DFT results

## HfTiAs₂ [P-3m1]
r²SCAN results
maximum ρλ over the transport axes: 19.7 ×10⁻¹⁶ Ω m²

## CaNi2Cu4 [I4/mmm]
r²SCAN results
maximum ρλ over the transport axes: 17.5 ×10⁻¹⁶ Ω m²

## La₂Pt₃In₅ [Cmc2₁]
r²SCAN results
maximum ρλ over the transport axes: 44.1 ×10⁻¹⁶ Ω m²

## TiAg₃ [P4/nmm]
r²SCAN results
maximum ρλ over the transport axes: 16.8 ×10⁻¹⁶ Ω m²

## Ag8Sn3 [C2/m]
r²SCAN results
maximum ρλ over the transport axes: 20.1 ×10⁻¹⁶ Ω m²

## EuMg₂ [P6₃/mmc]
r²SCAN results
maximum ρλ over the transport axes: 38.4 ×10⁻¹⁶ Ω m²

## Sc2Cr2Co15 [R-3m]
r²SCAN results
maximum ρλ over the transport axes: 17.2 ×10⁻¹⁶ Ω m²
transport spin polarization: 65 %

## ScRuIrSi2 [I-4m2]
r²SCAN results
maximum ρλ over the transport axes: 17.5 ×10⁻¹⁶ Ω m²

## Y₃Au₂In [P4/mmm]
r²SCAN results
maximum ρλ over the transport axes: 17.1 ×10⁻¹⁶ Ω m²

## Ni₂InAl [P4/mmm]
r²SCAN results
maximum ρλ over the transport axes: 10.1 ×10⁻¹⁶ Ω m²

## Y₅Mg₄Pt₂ [Pbam]
r²SCAN results
maximum ρλ over the transport axes: 32.7 ×10⁻¹⁶ Ω m²

## Pd₃Pt₃Al₂ [Pmmm]
r²SCAN results
maximum ρλ over the transport axes: 10.2 ×10⁻¹⁶ Ω m²

## La₂Sc₃Sn₄ [P2₁/c]
r²SCAN results
maximum ρλ over the transport axes: 62.2 ×10⁻¹⁶ Ω m²

## Cu₃InSe₄ [I-42m]
r²SCAN results
maximum ρλ over the transport axes: 17.9 ×10⁻¹⁶ Ω m²

## RaTl₃ [P6₃/mmc]
r²SCAN results
maximum ρλ over the transport axes: 34.2 ×10⁻¹⁶ Ω m²

## Mg₆In₂Al [P-62m]
r²SCAN results
maximum ρλ over the transport axes: 15.6 ×10⁻¹⁶ Ω m²